DFT results

Ge1 S2 Se3 Y6 in #12 was studied in DFT (r2SCAN), where its energy above hull equals 2 meV/atom, its cohesive energy equals 5.51 eV/atom, its states at Fermi level equals 0.35 per eV per atom, its unenhanced Sommerfeld coefficient equals 10.1 mJ/(mol K²) and its density equals 5.38 g/cm³.